DFT results

DFT-r2SCAN run on rhombohedral Sc₈PTe₃Se₃ (space group R3̄m) finished: field gradient Vzz (P) = -0.16 ×10²¹ V/m², field gradient's asymmetry (P) = 0.00, field gradient Vzz (Te) = 4.66 ×10²¹ V/m², field gradient's asymmetry (Te) = 0.30, field gradient Vzz (Se) = -1.62 ×10²¹ V/m², field gradient's asymmetry (Se) = 0.08
r2SCAN+D3(BJ) run on monoclinic C₃BrN (space group P2₁/m) (remark: doubtful: it relaxed to a cell whose proportions differ from the given one's by over 8%; without LO-TO splitting) finished: highest zone-center phonon = 2308 cm⁻¹
PET-OMat-S (machine-learned potential) run on In2O3 (space group Pbcn), +3% biaxial strain in the (010) plane finished: lowest optical phonon at the zone centre (negative if imaginary) = 84.37 cm⁻¹
DFT-HSE06 run on chalcopyrite ZnGeAs2 (space group I-42d), As 3d5/2 core level finished: binding energy from the valence band top = 40.30 eV
r2SCAN+SOC run on orthorhombic KSmF₄ (space group Pnma) finished: calculated band gap = 1.1 eV
r2SCAN+rVV10 with HSE06 band edges run on rhombohedral tin sesquioxide (space group R3̄), sulfur atom occupying an oxygen lattice site finished: transition level below conduction band (+1/0) = 3.00 eV, transition level above valence band (0/-2) = 2.57 eV
Meep, on r2SCAN+rVV10 run on cubic Y₃CBi (space group Pm3̄m) finished: wire-grid extinction ratio at 193 nm = 13.0 dB, wire-grid transmittance at 193 nm = 27 %
PBE0 run on hexagonal La2O3 (space group P-3m1), Sr on La's site next to interstitial H finished: transition level above valence band (0/-2) = 3.90 eV